1. Nb3HfSi2Sn2 (P-6m2, #187): PBEsol unit cell volume 307.1 Å³, number of formula units Z 2